Calculated properties

- KSb5S8 [Pc, #7]: RPBE (remark: it relaxed far from the starting structure) unit-cell volume (56 atoms) 2121 Å³
- pyrite FeS2 [Pa-3, #205]: DFT (PBEsol) unit cell volume 151.3 Å³, number of formula units Z 4
- palmierite-type Ba3V2O8: r2SCAN meta-GGA volume of the unit cell (hexagonal axes, Z = 3) 619.7 Å³
- ScSeF [Pmmn, #59]: HSE06+D3 unit cell volume (6 atoms) 124.5 Å³, volume per atom 20.75 Å³
- Mg4V2O9 [P-3c1]: r2SCAN meta-GGA volume of the unit cell 297.3 Å³, number of formula units Z 2, volume per atom 9.910 Å³
- KAg3Se2 [C2/m, #12]: r2SCAN meta-GGA unit cell volume 580.3 Å³, number of formula units Z 4, volume per atom 24.18 Å³
- KTcBr3 [C2/m]: r2SCAN+rVV10 unit cell volume (Z = 4) 620.6 Å³
- WReS4 [P2_1/m, #11]: rev-vdW-DF2 cell volume V (12 atoms) 219.7 Å³